First-principles data

Formula, Space group, System, Functional, Remark, Result
intermetallic ScAu2Mg, "Fm-3m, no. 225", -, DFT (PBEsol), -, D_calc 10.68 g/cm3; average nearest-neighbor distance ⟨dNN⟩ 2.860 Å; unit-cell parameter a 6.604 Å; average nearest-neighbor distance at the 8-coordinate Mg site 2.860 Å
CuRhO2 (copper rhodium oxide), "C2/m, no. 12", -, DFT (PBEsol), -, G_VRH 46.13 GPa; E_Hill 127.8 GPa; Poisson's ratio (Hill) 0.386; polycrystalline longitudinal sound velocity 5.893 km/s; transverse wave speed cT in a polycrystalline solid 2.541 km/s; Debye temperature from elastic constants 378.3 K
AsPS3, "P21/c, no. 14", -, PBE+D3(BJ), -, me* 0.89 m_0
InGaSSe, "Pm, no. 6", "+1.5% uniaxial deformation along [100], cell otherwise fixed", SevenNet-l3i5+D3(BJ) (machine-learned potential), -, strain energy 1.291 meV atom⁻¹; uniaxial stress (tension positive) 1.066 GPa
Ga2AlN3 (gallium aluminum nitride), "P63mc, no. 186", -, DFT-LDA, -, hole conductivity effective mass (directional harmonic mean) 0.562 m_0
WMoS4, Pmma, "sheet, 2 layers", PET-OMat-S+D3(BJ) (machine-learned potential), -, cleavage energy Ecl 0.52 J m-2
"SnS grown in a hydrogen ambient (10^−2 bar, 300 °C, anion share 1) with Na at a doping level of 10^18.5 cm⁻³ and given a post-growth anneal at 250 °C", -, -, r2SCAN, "hydrogen from H2 or its compound with the anion, whichever gives it the lower chemical potential; in holes, at the solubility limit", log₁₀ of the upper limit on doping in cm⁻³ 20.09
LaMoN3 (lanthanum molybdenum nitride), "R3c, no. 161", -, DFT (r2SCAN), -, ΔHf -1.10 eV per atom